Calculated properties

At the r²SCAN+rVV10 with HSE06 band edges level, Pnma Sb2Se3(100) on Fm-3m GeTe(100) shows a valence band offset Ev(film) − Ev(substrate) of -1.24 eV and a conduction band offset Ec(film) − Ec(substrate) of -0.183 eV.
According to r²SCAN+rVV10 with HSE06 band edges, As₂O₅ (100) grown on MgGeAs₂ (001) has a valence band offset Ev(film) − Ev(substrate) of -3.26 eV and a conduction band offset Ec(film) − Ec(substrate) of -0.98 eV.